Within the RPA on formation and cohesion (on r2SCAN's orbitals), Mg2NbN3 [C2/c, #15] is found to have a formation energy from exact exchange plus RPA correlation (EXX+RPA) of -1.12 eV atom⁻¹ and a RPA cohesive energy of 5.12 eV atom⁻¹. Ba2InGaO5 [Imma, #74] was studied in the RPA on formation and cohesion (on r2SCAN's orbitals) (remark: from fcc In), where its formation energy from exact exchange plus RPA correlation (EXX+RPA) equals -2.52 eV atom⁻¹.